Calculated properties

| crystal | space group | method | total magnetic moment [μB per formula unit] |
|---|---|---|---|
| Sc₅AsSe₄ | Immm, No. 71 | r²SCAN | 0.00 |